DFT results

With r2SCAN+rVV10, we obtain for Al37.6Zr2O60.4 glass (remark: a learned potential made the glass; this method failed its lab check; its conductivities tend to be low) a kAF (T = 600 K) of 1.87 W m⁻¹ K⁻¹.
Calculations on BaSbAsO6 (space group P312, No. 149) with r2SCAN yield an rms displacement of O along c at 298 K of 0.094 Å and an rms thermal displacement of O atoms normal to the c axis at 298 K of 0.086 Å.
Calculations on CrNb2O6 (space group C2/c, No. 15) (at 300 K) with r2SCAN+U yield a wavenumber below which modes carry 50% of the heat in a polycrystal with 100 nm grains of 82 cm-1 and a wavenumber below which modes carry 90% of the heat in a polycrystal with 100 nm grains of 290 cm-1.
With r2SCAN, we obtain for Ba2SrSi6O12N2 (space group P-3) a single-axis rms displacement u_rms (Ba, 298 K) of 0.094 Å, a single-axis rms displacement u_rms (Sr, 298 K) of 0.093 Å, a single-axis rms displacement u_rms (Si, 298 K) of 0.068 Å, a single-axis rms displacement u_rms (O, 298 K) of 0.090 Å and a single-axis rms displacement u_rms (N, 298 K) of 0.081 Å.
Calculations on InVO4 (space group I41/a, No. 88) with vdW-DF3-opt1 yield a lowest Γ-point phonon frequency excluding acoustic modes (imaginary reported as negative) of 128.1 cm-1.
With PBEsol, we obtain for BaCaAs2 (space group P-6m2, No. 187) (+2% uniaxial strain along [1-100]) a lowest Γ-point phonon frequency excluding acoustic modes (imaginary reported as negative) of 89.96 cm-1.
With r2SCAN, we obtain for Ti2Se (space group P4/nmm) (on the lattice of Zr2Se) an electronic DOS in a window of about ±0.2 eV centered on the Fermi energy of 0.521 states/eV per atom, a direction-averaged Drude plasma frequency of 2.182 eV, a ħω_p,ab of 2.659 eV, a Drude ħω_p (c-axis component) of 0.378 eV, a directionally averaged resistivity–mean free path product of 33.11 10⁻¹⁶ Ω m² and a ρ0λ within the basal plane of 22.30 10⁻¹⁶ Ω m².
With PBEsol, with HSE06's band energies, we obtain for MgS (space group F-43m, No. 216) a percentage of hole resistivity due to acoustic phonon scattering (rounded to the nearest 5%) of 40 %, a hole momentum relaxation time of 8 fs, a hole mobility μh along the most favorable axis, calculated with full matrix elements of 8 cm²/Vs, an absolute value of the Seebeck coefficient S at p = 10¹⁸ cm⁻³ (p-type, same model) of 630 μV K⁻¹, a valence-band DOS mass m*_DOS based on HSE06 band energies of 3.52 m0 and a hole mobility weighted by the density-of-states effective mass to the power 3/2 of 55 cm²/Vs.
With r2SCAN, we obtain for the neutral point defect V(Pt) (next to 4 Ga and 8 Pt) in HfPt6Ga (space group P4/mmm, No. 123) (32-atom cell) an electronic DOS in a window of about ±0.4 eV centered on the Fermi energy of 0.433 states/eV per atom.
Calculations on Cr2TeO6 (space group P42/mnm) with r2SCAN+U yield a bulk modulus B0 of 222 GPa.
Calculations on Pm-3m SrTiO3(110) covered by P31c Si3N4(10-10) with r2SCAN+rVV10 yield a work of separation of 3.17 J/m2, a minimum interfacial distance of 1.65 Å and an interface dipole of 3.19 eV.
Calculations on CuAu2Te4 (space group C2/m, No. 12) with r2SCAN yield a volume-normalized absorption cross section of a small nanosphere in water (400–700 nm) of 23 μm²/μm³ and a volume-normalized absorption cross section of a small nanosphere in water (700–1350 nm) of 1.9 μm²/μm³.
Calculations on antiperovskite Ca3BiN (space group Pm-3m) with HSE06 + spin-orbit coupling yield an intrinsic σ/τ at 300 K of 7.1e-06 ×10¹⁸ per Ω m s, an intrinsic σ/τ at 600 K of 0.0088 ×10¹⁸ per Ω m s and an intrinsic σ/τ at 900 K of 0.12 ×10¹⁸ per Ω m s.
With optB86b-vdW, we obtain for Ta2CrCo (space group I4/mmm, No. 139) an electronic DOS in a window of about ±0.4 eV centered on the Fermi energy of 0.758 states/eV per atom, an electron spin polarization in an energy window around EF of 23.20 % and a maximum local spin moment of 0.955 μB.
With PBEsol, we obtain for BeCu2SiSe4 (space group Amm2, No. 38) a mean atomic volume of 19.5 Å^3/atom.
Calculations on Sc2Ni4GaGe3 (space group P-4m2, No. 115) with r2SCAN yield a product of resistivity and electron mean free path along the least favourable axis of 14.9 ×10⁻¹⁶ Ω m² and a current spin polarization of 16 %.
With r2SCAN + spin-orbit coupling, we obtain for valence-band holes in MoO3 (space group R3c, No. 161) a Seebeck coefficient α for a doping density of 1e+18/cm³ at 300 K of 794 μV K⁻¹, a Seebeck coefficient α for a doping density of 1e+19/cm³ at 300 K of 596 μV K⁻¹, a Seebeck coefficient α for a doping density of 1e+20/cm³ at 300 K of 400 μV K⁻¹ and a Seebeck coefficient α for a doping density of 1e+21/cm³ at 300 K of 212 μV K⁻¹.
Calculations on Sr3Pd2Au2Ge4 (space group Immm, No. 71) with r2SCAN yield a R at λ = 450 nm of 47 %, a R at λ = 550 nm of 56 %, a R at λ = 633 nm of 55 % and a R at λ = 650 nm of 55 %.
Calculations on YCu5O4 (space group C2/c, No. 15) with r2SCAN+rVV10 yield a mean atomic volume of 13.0 Å^3/atom.
With r2SCAN+U, we obtain for BeMnFeO4 (space group Pnma, No. 62) a formation energy per atom of -2.17 eV/atom.
Calculations on the point defect Ta(Mo) (site 2 of 2) in β-MgMoO4 (1 in 4) with r2SCAN yield a net spin magnetisation per cell of 1 μB and a maximum local spin moment of 0.373 μB.
With PBEsol, we obtain for YScGa2O4Se2 (space group I4mm, No. 107) a mean atomic volume of 15.6 Å^3/atom.
With r2SCAN+U shifted to the HSE06 gap, we obtain for KBaUCl6 (space group P-31c, No. 163) an E_onset (direct absorption, α = 1/μm) of 3.22 eV, a computed offset of the absorption onset above the band gap of 0.01 eV, an E_onset (direct absorption, α = 10/μm) of 3.58 eV, an α at 589 nm (direct transitions only) of 0.00 per μm and a theoretical maximum power conversion efficiency of a 0.5 μm thick solar cell from direct absorption of 2.4 %.
With r2SCAN+D3(BJ), we obtain for Y3Si2 (space group R-3m) (remark: without LO-TO splitting) a highest optical phonon frequency at Γ of 273 cm-1.
Calculations on GdYV2O8 (space group I-4m2) with r2SCAN yield a valence band effective density of states Nv at 300 K of 3.8e+20 cm⁻³, an energy separation to the next valence band of the same spin of 0.02 eV and a magnitude of the VBM offset between spin channels of 0.01 eV.
With r2SCAN, we obtain for Ni7Pd3 (space group C2/m, No. 12) a plasma frequency ωp of 5.92 eV, a Fermi velocity vF (rms) of 3.77 ×10⁵ m/s, a ρλ of 7.39 ×10⁻¹⁶ Ω m², a lowest Drude plasma frequency of 5.75 eV, a largest principal value of ωp of 6.24 eV and a resistivity–mean free path product along the best axis of 6.85 ×10⁻¹⁶ Ω m².
Calculations on Al4SbPBi2 (space group I-4) with MACE-MPA-0 (machine-learned potential) yield a formation energy per atom of -0.12 eV/atom.
Calculations on C14H12N2O4 (space group P-1, No. 2) (at 1.5 GPa) with rVV10 (remark: doubtful: the cell's symmetry or starting geometry may have kept it from a lower structure) yield a computed min. direct gap of 2.663 eV.
Calculations on Mg2AgSn (space group P4/mmm, No. 123) with r2SCAN yield a reflection dip wavelength λ_dip of 620 nm and a R_min at the reflectivity dip of 60 %.
With r2SCAN, we obtain for Co2NiZn (space group P4mm, No. 99) a magnetic moment per atom of 0.00 μ_B/atom.
With r2SCAN+U, we obtain for Mn2Fe3W(PO4)6 (space group R3, No. 146) a bulk modulus B0 of 139 GPa.
With r2SCAN with HSE06 band edges, we obtain for the point defect B(Be) in Na2BeB2O5 (space group C2/c, No. 15) an emission bandwidth at 300 K for hole capture by a center of charge 0 of 1.18 eV.